{"formula": "Ba₂Sn₃O₈", "sg": "#186", "xc": "r²SCAN", "magnetic moment [μB per formula unit]": 0.00}
{"formula": "LaMg₂InSi", "sg": "#107", "xc": "r²SCAN", "total magnetic moment [μB/formula unit]": 0.31}
{"formula": "MgV₅O₁₀", "sg": "#2", "xc": "r²SCAN", "total spin moment per formula unit [μB]": 7.00}
{"formula": "tetragonal MoO₂", "xc": "r²SCAN+U", "magnetic moment [μB/formula unit]": 2.00}